DFT results

When delafossite CuFeO₂ [R3̄m] (start: r²SCAN) is calculated with DFT (r²SCAN), the band gap of the r2SCAN starting point for G0W0 is 0.50 eV. We ran derived from DFT (r²SCAN) on zinc-blende AlAs [F-43m] and found that its band gap of the r2SCAN starting point for G0W0 is 1.82 eV.